DFT (PBEsol) predicts that S substituting for N (site 3 of 3) in B3N2P (C222) (1 in 8) has a ΔE_sub of 3.5 eV.

PBEsol+DMFT predicts that NiZr2S4 (Cm) has a largest long-lived d-shell local moment in the paramagnetic state of 0.016 μB and a max. d-shell μ_inst of 1.004 μB.

r2SCAN with HSE06 band edges gives a C atom occupying a Ge lattice site (C_{Ge}) in half-Heusler PtTiGe (remark: further charges may be stable) a zero-phonon transition energy for hole capture by the q = -4 defect of 1.21 eV, a Franck-Condon shift d_FC for capture of a hole by a center of charge -4 of 0.09 eV, a mean phonon energy E_ph for capture of a hole by the -4 charge state of 35 meV, a Huang–Rhys factor S (lower bound, hole capture, q = -4) of 2.7, a classical barrier for nonradiative hole capture in charge state -4 of 3.29 eV and a photoluminescence peak energy for radiative recombination of a valence-band hole with the defect in charge state -4 of 1.12 eV.

r2SCAN + SOC predicts that mobile holes (h⁺) in ordered Sr0.5Ca0.5O (R-3m) has an absolute Seebeck coefficient S(T = 300 K) at doping level N = 1e+18 cm⁻³ of 661 μV/K, an absolute Seebeck coefficient S(T = 300 K) at doping level N = 1e+19 cm⁻³ of 464 μV/K, an absolute Seebeck coefficient S(T = 300 K) at doping level N = 1e+20 cm⁻³ of 276 μV/K and an absolute Seebeck coefficient S(T = 300 K) at doping level N = 1e+21 cm⁻³ of 124 μV/K.

r2SCAN+U predicts that SnFeF4 (P21/c) has an antiferromagnetic-to-paramagnetic transition temperature of 10 K, a mean-field ordering temperature of 21 K and a Weiss temperature θ_W of -24 K.

DFT (r2SCAN) predicts that carbon occupying Ge or Si lattice sites at the interface of Si0.75Ge0.25 on (001)-oriented silicon (1.69×10¹⁴ cm⁻²) (remark: the alloy is an ordered stand-in) has an energy at the Ge site in bulk Si0.75Ge0.25 relative to the main interface site of 0.10 eV.

DFT (r2SCAN) predicts that Al3IrLa3Si2 (P-62m) has a zz component of the La electric-field-gradient tensor in its principal axis system of -4.20 ×10²¹ V/m², an absolute value of eQV_zz/h at the lanthanum nucleus of 20.9 MHz, a highest pure quadrupole resonance frequency of lanthanum of 4.44 MHz, a zz component of the Al electric-field-gradient tensor in its principal axis system of -2.94 ×10²¹ V/m² and an EFG asymmetry parameter η at the Al site of 0.27.

DFT (r2SCAN) predicts that GeSiC (P3m1) (-1% uniaxial strain along [0001]) has a frequency of the lowest Γ-point optical mode (negative values denote imaginary frequencies) of 92.43 1/cm.

DFT (r2SCAN) predicts that OsAgF6 (R-3) has an average net Bader charge per Ag atom of 0.90 e, an average net Bader charge per Os atom of 2.74 e and an average net Bader charge per F atom of -0.61 e.

r2SCAN+U predicts that NiSiB2O6 (R-3) has a V/N of 8 Å³/atom.

DFT (r2SCAN) predicts that WGaInO6 (P-31c) has a one-dimensional rms displacement of In atoms at 298 K of 0.068 Å, a one-dimensional rms displacement of Ga atoms at 298 K of 0.073 Å, a one-dimensional rms displacement of W atoms at 298 K of 0.062 Å and a one-dimensional rms displacement of O atoms at 298 K of 0.075 Å.

DFT (r2SCAN) gives In2AgMg6 (C2/m) a CIELAB lightness L* of 94, a CIELAB a* of -1, a b* coordinate in CIELAB colour space of 0.00 and a CIELAB chroma C* of 1.

DFT (PBEsol) gives rock-salt cesium fluoride an ε_s of 10. Experiment gives CsF (Fm-3m) a static permittivity of 8.108 (300 K).

HSE06+D3(BJ) gives Ga6Te4SeS (Cm) a theoretical lowest direct bandgap of 1.682 eV and an orientationally averaged effective hole mass (harmonic average) of 0.469 m_0.

r2SCAN+rVV10 gives Fm-3m RbF(100) on R-3m CsICl2(12-32) an ideal work of separation (W_sep) of 0.158 J/m2, a smallest cross-interface atomic separation of 2.87 Å and a potential step due to the interface dipole of -0.0759 eV.

r2SCAN+rVV10 gives C13H16O3 (P21) an enthalpy of formation of -0.2 eV per atom.

DFT (r2SCAN) predicts that Sn3BrF5 (P21/c) has a mean longitudinal optical phonon energy of 29 meV.

DFT (LDA) predicts that a Sn atom occupying a Ge lattice site (Sn_{Ge}) in zinc germanate (I41/amd) (substituted fraction x = 1/4) has a theoretical HOMO-LUMO energy gap ΔE_HL of 1.279 eV.

r2SCAN+rVV10 predicts that SrSe(100) (Fm-3m)/RbN3(112) (I4/mcm), lattice match 2 has an ideal work of separation (W_sep) of 0.438 J/m2, a smallest cross-interface atomic separation of 2.59 Å and a potential step due to the interface dipole of 1.30 eV.

r2SCAN + SOC predicts that C16H12F5NO2 (P21) has a SOC-induced valence-band spin splitting of 0.00 meV and a spin-splitting energy ΔE (CB) of 0.00 meV.

r2SCAN+rVV10 gives C12H17FN2O3 (P-1) a C24 of -2.0 GPa, a C25 of 4.7 GPa, a C26 of -4.1 GPa, a C34 of -2.4 GPa, a C35 of 3.5 GPa and a C36 of 0.6 GPa.

TASK gives ZnCsBr3 (Pnma) a theoretical energy difference ΔE_g between the smallest direct and fundamental band gaps in TASK of 0.00 eV.

DFT (r2SCAN) gives Ru2NbMg (P4/mmm) a zz component of the Mg electric-field-gradient tensor in its principal axis system of 0.05 ×10²¹ V/m², an EFG asymmetry parameter η at the Mg site of 0.00, an absolute value of eQV_zz/h at the magnesium nucleus of 0.245 MHz, a highest pure quadrupole resonance frequency of magnesium of 0.073 MHz, a zz component of the Nb electric-field-gradient tensor in its principal axis system of 2.42 ×10²¹ V/m² and an EFG asymmetry parameter η at the Nb site of 0.00.

HSE06 + SOC predicts that electrons in In2Te2S (C2/m) has a maximum power factor divided by relaxation time at 300 K with a Seebeck coefficient magnitude of at least 100 μV/K of 7.3 ×10¹⁰ W/(m K² s) and a maximum power factor divided by relaxation time at 600 K with a Seebeck coefficient magnitude of at least 100 μV/K of 26 ×10¹⁰ W/(m K² s).

DFT (r2SCAN) gives LaMgPt2Al2 (P-3m1) an enthalpy of formation of -1.0 eV per atom.

DFT (r2SCAN) predicts that Mg6Ga2N (Fm-3m) has a ħω_p of 5.29 eV, a square root of the mean-square Fermi velocity of 7.03 ×10⁵ m/s and a ρ_0 × λ of 13.1 ×10⁻¹⁶ Ω m².

DFT (r2SCAN) predicts that a (110)-oriented surface of fluorite-type In2Au (a half layer of In2Au termination above In2Au) has an E_vac − E_F of 4.2 eV.

r2SCAN shifted to the HSE06 gap + SOC gives Tl4CdI6 (P4/mnc) a n_∞ of 2.56, an ion-clamped dielectric constant of 6.54, a refractive index at a wavelength of 589 nm of 2.83, a birefringence in the long-wavelength limit of 0.022, a birefringence Δn at 589 nm of 0.031 and a photon energy hν at the 1 per micron onset of direct absorption of 2.77 eV.

DFT (r2SCAN) gives Pd4Mn (I4/m) a C16 of -29.8 GPa.

DFT (r2SCAN) gives a (131)-oriented surface of GaNiYGe2 (Cmmm) (NiGaGe2 termination above 2 Y) an E_vac − E_F of 4.0 eV.

DFT (r2SCAN) gives Cr4NbTi (F-43m) a CIELAB lightness L* of 85, a CIELAB a* of -1, a b* coordinate in CIELAB colour space of 4 and a CIELAB chroma C* of 4.

DFT (r2SCAN) gives Ag5Ir2 (C2/m) (remark: without LO-TO splitting) a highest-frequency Γ mode without LO–TO splitting of 192 1/cm.